{"compound": "Ba2Pd7Al12", "space_group": "P-6, no. 174", "method": "r²SCAN", "V/N [A^3/atom]": 18}
{"compound": "NaCa2PuTe4", "space_group": "P2/m, no. 10", "method": "r2SCAN+rVV10", "V/N [A^3/atom]": 32}
{"compound": "Ta17CrC9", "space_group": "P3m1", "method": "r²SCAN", "V/N [A^3/atom]": 14}
{"compound": "NiPt2", "space_group": "P-3m1, no. 164", "method": "r2SCAN+rVV10", "V/N [A^3/atom]": 14}
{"compound": "AlAsSiS", "space_group": "P3m1, no. 156", "method": "r2SCAN+D3(BJ)", "V/N [A^3/atom]": 22}
{"compound": "Rb2Pa2Te5", "space_group": "Cmce, no. 64", "method": "r2SCAN+rVV10", "V/N [A^3/atom]": 36}
{"compound": "SrZn3Si", "space_group": "I4mm, no. 107", "method": "LAK", "V/N [A^3/atom]": 20}
{"compound": "Hf2CN4", "space_group": "P-3m1, no. 164", "method": "PET-OMat-S (machine-learned potential)", "V/N [A^3/atom]": 12}